DFT results

formula & space group & theory & remark & result \\
\hline
CsHf2Ti4GaSi9Te2 & P-4m2, No. 115 & r2SCAN+rVV10 & - & net magnetic moment 0.00 μB per formula unit \\
Ni4O5 & Cmcm, No. 63 & LDA+U & - & total spin moment 6.00 μB/formula unit \\
MnNb3N3 & Pm-3m, No. 221 & r2SCAN meta-GGA & - & magnetic moment 4.07 μB/formula unit \\
TaTeS & P3m1, No. 156 & r2SCAN+rVV10 & - & net moment per formula unit 0.00 μB \\
FeNi4Zn3 & P4/mmm, No. 123 & r2SCAN meta-GGA & - & total spin moment per formula unit 0.00 μB \\
CoTe7Se8O32 & P1, No. 1 & r2SCAN meta-GGA & - & net magnetic moment 0.00 μB/formula unit \\
Mn4CoNiAl2 & P-4m2, No. 115 & HSE06 hybrid DFT & doubtful; another spin order may be lower & net moment per formula unit 3.07 μB \\
GdAuAs2 & Pnma & r2SCAN meta-GGA & - & net magnetic moment 0.00 μB/formula unit \\
Be3B12C2 & R3m, No. 160 & r2SCAN meta-GGA & - & net moment 0.00 μB/formula unit \\
W23TcN48 & C222 & r2SCANh & - & net magnetic moment 0.00 μB per formula unit \\
MnPd & R-3m, No. 166 & GGA-PBE & not the ground state & net magnetic moment 4.22 μB/formula unit \\
IrCo2 & I4/mcm, No. 140 & GGA-PBE & another spin order may be lower & total magnetic moment 3.54 μB/formula unit \\
TiTaO4 & P-421m, No. 113 & SCAN & other calculations of this phase find no net moment & magnetic moment 1.00 μB per formula unit \\
RbFe2Se3 & Cmcm, No. 63 & r2SCAN meta-GGA & - & net moment 0.00 μB/formula unit \\
Zr4Zn2O & C2/m & r2SCAN meta-GGA & - & net moment 0.00 μB/formula unit \\
W2Mo4Co3Ru & Amm2, No. 38 & r2SCAN+rVV10 & another spin order may be lower & total spin moment per formula unit 4.73 μB \\
MnNi5 & Cmmm, No. 65 & r2SCAN meta-GGA & - & net moment 7.00 μB per formula unit \\
RbEu2Br5 & I4/mcm & r2SCAN+rVV10 & - & net magnetic moment 14.0 μB per formula unit \\
GaRhO3 & P63/mmc, No. 194 & r2SCAN meta-GGA & - & total magnetic moment 0.00 μB per formula unit \\
AgFeSe2 & Pmc21, No. 26 & r2SCAN+rVV10 & - & magnetic moment 0.00 μB per formula unit \\
YGa & Cmcm, No. 63 & HSEsol & - & magnetic moment 0.2 μB/formula unit \\
Bi3RuSc2O9 & P-3m1 & r2SCAN meta-GGA & another spin order may be lower & total spin moment 1.29 μB per formula unit \\
MoF3 & R-3c, No. 167 & r2SCAN+U & - & net magnetic moment per formula unit 0.00 μB \\
Fe2Ni2Tl2Te3S & C2 & DFT-LDA & not the ground state & total spin moment per formula unit 4.48 μB \\